Calculated properties

Cu₂Ti₃Zr₂ (space group R3m) | DFT (r2SCAN) | volume: 17.3 Å³ per atom
VZrGe (space group I4/mmm) | DFT (r2SCAN) | volume: 17.1 Å³ per atom
TlH₂I₃ (space group C2/c) | r2SCAN+rVV10 | volume: 31.0 Å³ per atom
GaNi₂Mg (space group Pm3̄m) | DFT (r2SCAN) | volume: 12.8 Å³ per atom